Simulation summary

Q: What does r2SCAN with HSE06 band edges give for the point defect La(Ca) in Sr2CaBN3 [P4/mmm]?
A: The charge-state transition level (+1/0) referenced to the VBM is 1.70 eV and the donor ionization energy (+1/0) is 0.00 eV.

Task: estimate the HSE06 result for interstitial H in Sr2Bi2O2S3 [C2/m].
Answer: charge-state transition level (+1/−1) referenced to the VBM 1.82 eV and charge-state transition level (+1/−1) under the CBM 0.26 eV

Task: estimate the PBE0 result for the Zr(Ga)-C(O) complex in beta-Ga2O3 [C2/m] (remark: C_O–Zr_Ga(+5) has rearranged away from the named sites; C_O–Zr_Ga(+5) may not be converged; C_O–Zr_Ga(+4) has rearranged away from the named sites; C_O–Zr_Ga(+4) may not be converged).
Answer: charge-state transition level (+5/+4) referenced to the VBM 2.16 eV

Task: estimate the DD-RSH-CAM result for the point defect F(O) in gold oxide (Au2O3) [Fdd2] (8a site at (0, 0, 0.06)).
Answer: charge-state transition level (+1/0) referenced to the VBM 1.83 eV, donor ionization energy (+1/0) 1.25 eV, acceptor ionization energy (0/−1) 2.27 eV and charge-state transition level (0/−1) under the CBM 0.81 eV

Q: What does r2SCAN with HSE06 band edges give for the point defect Cr(Sn) in beryllium tin phosphide (BeSnP2) [I-42d] (remark: further charges may be stable)?
A: The acceptor ionization energy (0/−1) is 0.89 eV and the charge-state transition level (0/−1) under the CBM is 0.75 eV.

Q: What does r2SCAN give for the Zr(Al)-N(O) complex in α-Al2O3 [R-3c]?
A: The charge-state transition level (+2/+1) referenced to the VBM is 0.11 eV, the charge-state transition level (+1/0) referenced to the VBM is 1.40 eV, the acceptor ionization energy (0/−1) is 6.21 eV and the charge-state transition level (−1/−2) referenced to the VBM is 7.30 eV.

Q: What does r2SCAN+rVV10 with HSE06 band edges give for the point defect O(Cl) in actinium chloride (AcCl3) [P6_3/m]?
A: The charge-state transition level (+2/+1) referenced to the VBM is 0.19 eV, the charge-state transition level (+2/+1) under the CBM is 6.18 eV, the charge-state transition level (+1/0) referenced to the VBM is 1.43 eV, the donor ionization energy (+1/0) is 4.94 eV, the acceptor ionization energy (0/−1) is 1.70 eV and the charge-state transition level (0/−1) under the CBM is 4.67 eV.

Task: estimate the r2SCAN+rVV10 with HSE06 band edges result for S vacancy in HgCd2S3 [Cmc21] (site 4a at 0 0.17 0.62) (remark: further charges may be stable).
Answer: charge-state transition level (+2/0) referenced to the VBM 0.71 eV and charge-state transition level (+2/0) under the CBM 0.91 eV

Task: estimate the HSE06 result for the point defect V(In) in In2TeSe2 [I4_1md] (remark: further charges may be stable).
Answer: charge-state transition level (+1/−1) referenced to the VBM 0.95 eV, charge-state transition level (+1/−1) under the CBM 1.25 eV, charge-state transition level (−1/−3) referenced to the VBM 1.92 eV and charge-state transition level (−1/−3) under the CBM 0.29 eV

Task: estimate the r2SCAN with HSE06 band edges result for the point defect V(Li) in potassium lithium gallium fluoride (K2LiGaF6) [Fm-3m] (remark: further charges may be stable).
Answer: acceptor ionization energy (0/−1) 2.44 eV and charge-state transition level (0/−1) under the CBM 6.59 eV

Task: estimate the r2SCAN with HSE06 band edges result for the point defect N(Te) in Cu2ZnSiTe2S2 [C2].
Answer: acceptor ionization energy (0/−1) 0.08 eV and charge-state transition level (0/−1) under the CBM 1.70 eV

Q: What does r2SCAN with HSE06 band edges give for the point defect Se(i) in magnesium zinc selenide (MgZn7Se8) [F-43m]?
A: The charge-state transition level (+2/+1) referenced to the VBM is 0.27 eV, the charge-state transition level (+2/+1) under the CBM is 2.22 eV, the charge-state transition level (+1/0) referenced to the VBM is 0.35 eV and the donor ionization energy (+1/0) is 2.14 eV.

Task: estimate the HSE06 result for the point defect Al(i) in defect chalcopyrite HgAl2Se4.
Answer: charge-state transition level (+3/+1) referenced to the VBM 2.16 eV and charge-state transition level (+3/+1) under the CBM 0.25 eV

Task: estimate the r2SCAN with HSE06 band edges result for the point defect N(O) in Sr3O(CO4) [I4/mcm] (at fractional coordinates (0.12, 0.62, 0.33), position 16l).
Answer: charge-state transition level (+2/+1) referenced to the VBM 1.03 eV, charge-state transition level (+2/+1) under the CBM 5.55 eV, donor ionization energy (+1/0) 5.48 eV, acceptor ionization energy (0/−1) 2.32 eV and charge-state transition level (0/−1) under the CBM 4.27 eV

Task: estimate the HSE06 result for the Mg(Ti)-Ga(Ti) complex in rutile TiO2 (remark: sensitive to the host's soft mode; the host may rearrange around Ga_Ti–Mg_Ti(+2); Ga_Ti–Mg_Ti(0) may not be converged).
Answer: charge-state transition level (+2/0) referenced to the VBM 0.26 eV and charge-state transition level (+2/0) under the CBM 3.13 eV

Task: estimate the HSE06 result for the point defect Al(Zn) in zinc beryllium sulfide (Zn4BeS5) [I-4m2] (atomic position 4e: 0, 0, 0.2) (remark: further charges may be stable).
Answer: charge-state transition level (+1/−1) referenced to the VBM 3.68 eV and charge-state transition level (+1/−1) under the CBM 0.08 eV